Task: estimate the r2SCAN+SOC result for holes in yttrium gallium oxide (YGaO₃) (space group C2/c).
Answer: thermoelectric power at 900 K and a carrier density of 1e+18 cm⁻³ 760 uV/K, thermoelectric power at 900 K and a carrier density of 1e+19 cm⁻³ 562 uV/K, thermoelectric power at 900 K and a carrier density of 1e+20 cm⁻³ 364 uV/K and thermoelectric power at 900 K and a carrier density of 1e+21 cm⁻³ 172 uV/K

Q: What does r2SCAN give for tungsten phosphide (WP₄) (space group C2/c)?
A: The elastic constant C11 is 325 GPa, the elastic constant C12 is 121 GPa, the elastic constant C13 is 53.6 GPa, the elastic constant C22 is 321 GPa, the elastic constant C23 is 43.3 GPa and the elastic constant C33 is 306 GPa.

Task: estimate the r2SCAN result for La2MgAg3Ga4 (space group P-4m2).
Answer: formation energy from the elements -0.44 eV per atom

Task: estimate the r2SCAN+rVV10 result for thallium plutonium sulfide (Tl₂PuS₃) (space group P2₁/m).
Answer: maximum spin moment within an atomic sphere 4.03 μB

Q: What does HSE06 give for a (0001) slab of bismuth tantalum oxide (BiTa₇O₁₉) (space group P6̄c2) (terminated by half a layer of O, with O beneath, from the bulk band edges)?
A: The surface electron affinity (EA) is 5.73 eV.

Task: estimate the HSE06 result for the (Nᵢ–Nᵢ) defect complex in baddeleyite-type hafnium(IV) oxide (remark: N_i–N_i(+6) may not be converged; shallow levels aren't counted).
Answer: most positive stable net charge 6 e

Task: estimate the HISS result for a (1 0 0) slab of intermetallic ZrAg₅ (space group C2/m) (13.1 Å slab).
Answer: E_vac − EF 4.30 eV

Task: estimate the r2SCAN+U result for La3PuO8 (space group Cmcm).
Answer: E_hull 31 meV per atom and density 7.36 g/cm3

Task: estimate the r2SCAN result for TiZr2Si2 (space group P4/mbm).
Answer: density 5.379 g/cm3, mean NN distance 2.598 angstrom, lattice parameter along the a axis 6.865 angstrom, lattice constant c 3.753 angstrom and average Zr-site bond length (6 nearest neighbors) 2.770 angstrom

Task: estimate the r2SCAN result for Ca2Pd12Si7 (space group P-3).
Answer: unscreened intraband plasma energy 2.82 eV, lowest bare plasma energy over all polarisations 2.42 eV, ħω of the lowest plasmon 16.93 eV, Q_LSP (−ε′/ε″) at 633 nm 0.23, solar energy absorption of an opaque layer 40 % and visible light transmission (VLT) through a 10 nm film 29 %

Q: What does DD-RSH-CAM give for Clᵢ in anatase titanium(IV) oxide (space group I4₁/amd)?
A: The zero-phonon line for hole capture in charge state -1 is 3.07 eV, the relaxation energy for hole capture in charge state -1 is 1.54 eV, the mean phonon energy ħω for hole capture at q = -1 is 55 meV, the Huang–Rhys factor S (lower bound, hole capture, q = -1) is 27.8, the classical hole capture barrier from the configuration coordinate diagram (initial charge -1) is 0.38 eV and the emission peak energy for radiative hole capture in charge state -1 is 1.53 eV.

Q: What does r2SCAN+rVV10 with HSE06 band edges give for a vertical HfSSe/MoSe₂ heterostructure of monolayers (remark: this method failed a lab check: barrier for holes)?
A: The valence band discontinuity ΔEv (positive if higher in the bottom layer) is 0.555 eV.

Q: What does r2SCAN+rVV10 give for Fm-3m Al(110) on P4/mbm Nb3B2(100), fit 4?
A: The interfacial work of separation is 3.78 J m⁻², the minimum distance across the interface d_min is 2.21 angstrom and the junction contact potential is 0.187 eV.

Q: What does r2SCAN give for intermetallic Zr₂Ir₂Au (space group P4/mbm)?
A: The imaginary part of the dielectric constant due to interband transitions at 3 eV is 16 and the imaginary part of the dielectric constant due to interband transitions at 5 eV is 13.

Q: What does PBEsol give for B₄PAsSb₂ (space group R3m) (ε_[112̄0] = +0.5%, uniaxial)?
A: The strain energy per atom is 0.293 meV per atom and the uniaxial normal stress (compression negative) is 1.236 GPa.

Q: What does a hydrogen-like model (on r2SCAN's band mass) give for Ge_La in lanthanum silver fluoride (LaAg₅F₈) (space group I4̄m2) (remark: a hydrogen-like estimate)?
A: The donor ionization energy is 0.07 eV and the distance of the deepest charge transition level from the closer band edge is 0.07 eV.

Q: What does r2SCAN give for intermetallic Ti₄Ta₂Nb₂W (space group P1̄)?
A: The 3d-projected electron count per Ti site in the occupied bands is 2.8, the mean energy of the filled titanium 3d states measured from the Fermi level is -1.28 eV, the 5d-projected electron count per Ta site in the occupied bands is 4.1, the mean energy of the filled tantalum 5d states measured from the Fermi level is -1.77 eV, the 4d-projected electron count per Nb site in the occupied bands is 4.5 and the mean energy of the filled niobium 4d states measured from the Fermi level is -1.60 eV.

Task: estimate the r2SCAN result for calcite-type zinc(II) carbonate.
Answer: bulk modulus 130 GPa
In experiments on it, the bulk modulus is 124 GPa.

Q: What does r2SCAN give for lanthanum copper zinc arsenide (La₃Cu₂Zn₂As₄) (space group P3̄m1)?
A: The unsigned quadrupole coupling constant (QCC) of Zn is 2.22 MHz and the maximum zinc nuclear quadrupole resonance (NQR) frequency is 0.665 MHz.

Q: What does r2SCAN+U+rVV10 give for Cs3Ag2MnBr9 (space group P-3m1)?
A: The average Cs Bader charge is 0.85 e, the average Ag Bader charge is 0.65 e, the average Mn Bader charge is 1.38 e and the average Br Bader charge is -0.58 e.

Q: What does vdW-DF-cx give for fcc copper?
A: The density of states within about 0.2 eV of the Fermi energy is 0.288 states/eV per atom, the mean Fermi speed is 11.30 10⁵ m/s, the Voigt–Reuss–Hill shear modulus is 66.27 GPa, the Young's modulus (Voigt–Reuss–Hill average) is 176.3 GPa, the C11 is 217.7 GPa and the C12 is 150.9 GPa.
Experimentally, Cu (Fm-3m) has a shear modulus of 44 GPa (approximate value), a Young's modulus of 117 GPa (fcc), a C11 of 176.2 GPa (single crystal, extrapolated to 0 K) and a C12 of 121 GPa (fcc, single crystal).

Task: estimate the r2SCAN result for strontium palladium gallium phosphide (Sr₂Pd₆GaP) (space group R3̄m).
Answer: strontium electric field gradient (Vzz) -0.84 ×10²¹ V/m², EFG asymmetry parameter η at the Sr site 0.00, unsigned quadrupole coupling constant (QCC) of Sr 6.16 MHz, maximum strontium nuclear quadrupole resonance (NQR) frequency 1.03 MHz, gallium electric field gradient (Vzz) -16.9 ×10²¹ V/m² and EFG asymmetry parameter η at the Ga site 0.00

Q: What does HSE06 give for barium titanium tantalum oxide (Ba₂TiTaO₆) (space group Fm3̄m)?
A: The density of states within about 0.2 eV of the Fermi energy is 0.193 states/eV per atom.

Q: What does r2SCAN give for intermetallic Y₄CuAu₃ (space group Pmm2)?
A: The elastic constant C11 is 104 GPa, the elastic constant C12 is 63.5 GPa, the elastic constant C13 is 67.1 GPa, the elastic constant C22 is 122 GPa, the elastic constant C23 is 77.8 GPa and the elastic constant C33 is 125 GPa.